Computed values

| Formula | Symmetry | Theory | Result |
|---|---|---|---|
| Pr2ZnO4 | P4_2/ncm | HSEsol | cell volume 374.6 Å³; number of formula units Z 4 |
| VPt2Se4Te2 | C2/m | rVV10 | cell volume (Z = 2) 428.0 Å³; volume per atom 23.78 Å³ |